Calculated properties

tetragonal ZrTi$_{2}$Fe$_{3}$ in P4/mmm was studied in r2SCAN, where its unscreened plasma energy of free electrons equals 5.26 eV, its least unscreened plasma energy over polarisations equals 4.80 eV, its lowest plasmon equals 15.39 eV, its sunlight absorbed by an opaque piece equals 42 %, its daylight through a 10 nm film equals 24 % and its width of hyperbolic range equals 0.00 eV.